At the r²SCAN level, rhombohedral Ga$_{3}$Ho [No. 166] shows a states at the Fermi level of 0.33 per eV per atom.
According to r²SCAN, Mg4ZnIn5 [P-1] has a states at the Fermi level of 0.34 per eV per atom.
At the r²SCAN level, BaAg7F12 [Im-3] shows a states at the Fermi level of 0.46 per eV per atom.
According to r²SCAN, Y4Fe4Co12B3C [P-6m2] has a states at the Fermi level of 0.81 per eV per atom.
According to r²SCAN+rVV10, orthorhombic UMnTe$_{3}$ [No. 63] has a states at the Fermi level of 0.48 per eV per atom.
At the r²SCAN level, monoclinic InTa$_{4}$ [No. 12] shows a states at the Fermi level of 0.88 per eV per atom.
According to r²SCAN, ScHf2Ni4Ge2Si2 [Immm] has a states at the Fermi level of 0.57 per eV per atom.
According to r²SCAN, L11 PtCu [R-3m] has a states at the Fermi level of 0.38 per eV per atom.
According to r²SCAN, tetragonal Bi$_{2}$MnZr$_{4}$ [No. 140] has a states at the Fermi level of 0.41 per eV per atom.
According to r²SCAN, rhombohedral ordered Hf$_{1.5}$Zr$_{1.5}$Al [No. 155] has a states at the Fermi level of 0.90 per eV per atom.
According to r²SCAN+rVV10, orthorhombic Ba$_{3}$O [No. 67] has a states at the Fermi level of 0.83 per eV per atom.
At the r²SCAN level, monoclinic Fe$_{3}$MnP$_{4}$ [No. 6] shows a states at the Fermi level of 0.42 per eV per atom.
According to r²SCAN, hexagonal Ru$_{3}$MnNb$_{2}$ [No. 194] has a states at the Fermi level of 1.03 per eV per atom.
According to r²SCAN, hexagonal Zn$_{9}$Au$_{6}$Ca$_{2}$ [No. 191] has a states at the Fermi level of 0.37 per eV per atom.
According to r²SCAN, monoclinic AuSb$_{2}$O$_{6}$ [No. 14] has a states at the Fermi level of 0.099 per eV per atom.
At the r²SCAN level, hexagonal Al$_{2}$W [No. 181] shows a states at the Fermi level of 0.73 per eV per atom.
At the r²SCAN+rVV10 level, C22H16AgN2O8S8 [P-1, triclinic] shows a states at the Fermi level of 0.058 per eV per atom.
At the r²SCAN level, tetragonal Ag$_{2}$PtSc$_{3}$ [No. 123] shows a states at the Fermi level of 0.65 per eV per atom.
At the r²SCAN level, trigonal Ni$_{6}$CaB$_{4}$ [No. 164] shows a states at the Fermi level of 0.52 per eV per atom.
According to r²SCAN+rVV10, orthorhombic In$_{3}$Te [No. 74] has a states at the Fermi level of 0.36 per eV per atom.
At the r²SCAN level, rhombohedral GaZnIr$_{2}$Sc$_{4}$ [No. 166] shows a states at the Fermi level of 0.43 per eV per atom.
At the r²SCAN level, tetragonal Rh$_{6}$VNb [No. 123] shows a states at the Fermi level of 0.51 per eV per atom.
According to r²SCAN, orthorhombic OsPtRbO$_{6}$ [No. 74] has a states at the Fermi level of 0.37 per eV per atom.
At the r²SCAN level, orthorhombic ordered ScSe$_{0.25}$S$_{0.75}$ [No. 65] shows a states at the Fermi level of 0.46 per eV per atom.